Computed values

With r²SCAN, we obtain for orthorhombic STi3 (space group Cmcm, #63) a unit-cell volume of 240.0 Å³, a number of atoms in the cell of 16 and a volume per atom of 15.00 Å³. With PBE+D3(BJ), we obtain for trigonal NbPtSe2Te2 (space group P3m1, #156) a volume of the unit cell of 136.8 Å³ and a number of atoms in the cell of 6. With r²SCAN, we obtain for tetragonal As2SeSi2SnZn2 (space group P-4m2, #115) a unit cell volume (8 atoms) of 186.6 Å³. With r²SCAN, we obtain for Th2RhP (space group Cmcm) a unit cell volume (16 atoms) of 390.4 Å³ and a volume per atom of 24.40 Å³. Calculations on rhombohedral AgCo (space group R-3m, #166) with GGA-PBE yield a unit cell volume (hexagonal axes) of 87.39 Å³ and a number of atoms in the cell of 6. Calculations on trigonal SnH6C2P2O6 (space group P31c, #159) with r²SCAN+rVV10 yield a volume of the conventional unit cell (Z = 2) of 411.7 Å³. With MACE-MPA-0 (machine-learned potential), we obtain for monoclinic Au2In3Sb5 (space group C2/m, #12) a volume of the unit cell (Z = 2) of 539.0 Å³. Calculations on hexagonal Ag3Mg (space group P63/mmc, #194) with GGA-PBE yield a volume of the unit cell (Z = 2) of 144.0 Å³.